Simulation summary

r2SCAN meta-GGA run on Al5Si [P-62m] finished: permittivity at 633 nm (ε1) = -66, permittivity at 633 nm (ε2) = 22
r2SCAN meta-GGA run on La2AgAl intermetallic [Pmm2] finished: permittivity at 633 nm (ε1) = -6.1, permittivity at 633 nm (ε2) = 22
r2SCAN meta-GGA run on Cu6InO8Cl [Fm-3m] finished: permittivity at 633 nm (ε1) = 6.3, permittivity at 633 nm (ε2) = 5.7
r2SCAN meta-GGA run on Pd2GeSi [P21/m] finished: permittivity at 633 nm (ε1) = 3.9, permittivity at 633 nm (ε2) = 19
r2SCAN meta-GGA run on B33 PtHf [Cmcm] finished: permittivity at 633 nm (ε1) = -0.69, permittivity at 633 nm (ε2) = 20
r2SCAN meta-GGA run on Zr2Pd2Al [P4/mbm] finished: permittivity at 633 nm (ε1) = 0.97, permittivity at 633 nm (ε2) = 21
r2SCAN meta-GGA run on LaAu9In2 intermetallic [R-3m] finished: permittivity at 633 nm (ε1) = -8.4, permittivity at 633 nm (ε2) = 13
r2SCAN meta-GGA run on ZrW4Mo5 [P4/mmm] finished: permittivity at 633 nm (ε1) = -6.1, permittivity at 633 nm (ε2) = 30
r2SCAN meta-GGA run on ScMgGa2 intermetallic [P4/mmm] finished: permittivity at 633 nm (ε1) = 1.1, permittivity at 633 nm (ε2) = 35
r2SCAN meta-GGA run on La2Ca4As3O2 [I4/mmm] finished: permittivity at 633 nm (ε1) = 8.1, permittivity at 633 nm (ε2) = 1.9
r2SCAN+rVV10 run on tantalum platinum sulfide (TaPtS5) [Cmcm] finished: permittivity at 633 nm (ε1) = 7.4, permittivity at 633 nm (ε2) = 7.5
r2SCAN meta-GGA run on La2Pd3Zn4Al intermetallic [P-4m2] finished: permittivity at 633 nm (ε1) = -8.9, permittivity at 633 nm (ε2) = 12